r²SCAN predicts that the Ca-Pt-Ag compound Ca2PtAg [Fm-3m] has a spectral position of the reflectivity minimum of 470 nm and a R at the reflectance dip of 41 %.
r²SCAN gives Sc3GaO [Pm-3m] a spectral position of the reflectivity minimum of 600 nm and a R at the reflectance dip of 50 %.
r²SCAN predicts that the Sc-Ta-Rh compound Sc3TaRh12 [P4/mmm] has a spectral position of the reflectivity minimum of 430 nm and a R at the reflectance dip of 51 %.
r²SCAN predicts that the Ni-Au-Bi compound NiAuBi [F-43m] has a spectral position of the reflectivity minimum of 740 nm and a R at the reflectance dip of 61 %.
r2SCAN+rVV10 gives CsYbAlSe3 (cesium ytterbium aluminum selenide) [Cmcm] a spectral position of the reflectivity minimum of 660 nm and a R at the reflectance dip of 15 %.
r²SCAN predicts that Mg4Rh2In3 [C2/m] has a spectral position of the reflectivity minimum of 470 nm and a R at the reflectance dip of 45 %.
r²SCAN gives La3Al4Ge6 (lanthanum aluminum germanide) [P-3m1] a spectral position of the reflectivity minimum of 630 nm and a R at the reflectance dip of 43 %.
r²SCAN gives Pt2La2SbP [P3m1] a spectral position of the reflectivity minimum of 490 nm and a R at the reflectance dip of 38 %.
r²SCAN gives V3Ga [P4/mmm] a spectral position of the reflectivity minimum of 480 nm and a R at the reflectance dip of 54 %.
r2SCAN+rVV10 predicts that PrBi (praseodymium monobismuthide) [Fm-3m] has a spectral position of the reflectivity minimum of 650 nm and a R at the reflectance dip of 40 %.
r²SCAN gives the Mg-Ag-Zn-Ga compound Mg3Ag3Zn2Ga [P-62m] a spectral position of the reflectivity minimum of 620 nm and a R at the reflectance dip of 67 %.
r²SCAN gives Ta6W [R-3] a spectral position of the reflectivity minimum of 560 nm and a R at the reflectance dip of 43 %.